* hexagonal CHf₂Mg [P6₃/mmc, No. 194], constrained to the MgTi₂C lattice: DFT (r2SCAN) electronic density of states near the Fermi level (within about 0.2 eV) 0.687 states/eV per atom
* orthorhombic In₃Pd₂TiZr₂ [Amm2, No. 38]: v2-sregTM electronic density of states near the Fermi level (within about 0.2 eV) 0.742 states/eV per atom, maximum spin magnetic moment on a single atom 0.367 μB
* monoclinic GeNi₅ [C2/m, No. 12]: hybrid DFT (HSE06) electronic density of states near the Fermi level (within about 0.2 eV) 0.300 states/eV per atom, electron spin polarization in an energy window around E_F -12.67 %, maximum spin magnetic moment on a single atom 0.842 μB
* orthorhombic CoNi₂Ru [Imm2, No. 44]: DFT-PBEsol electronic density of states near the Fermi level (within about 0.2 eV) 1.500 states/eV per atom, mean Fermi velocity ⟨v_F⟩ 2.192 10⁵ m/s, electron spin polarization in an energy window around E_F -11.27 %, maximum spin magnetic moment on a single atom 1.520 μB
* Ag7Cu3 [C2/m], at 4 GPa: r2SCAN+D3(BJ)-ATM electronic density of states near the Fermi level (within about 0.2 eV) 0.252 states/eV per atom
* Cr2B3 [Cmcm]: LAK electronic density of states near the Fermi level (within about 0.2 eV) 0.541 states/eV per atom
* tetragonal Lu₂NiRh [P4/mmm, No. 123]: MS-PBEl (remark: doubtful) electronic density of states near the Fermi level (within about 0.2 eV) 0.472 states/eV per atom
* hexagonal ordered La₃In₀.₅Ga₀.₅ [P6̄m2, No. 187], at a pressure of 3 GPa: BLYP electronic density of states near the Fermi level (within about 0.2 eV) 1.201 states/eV per atom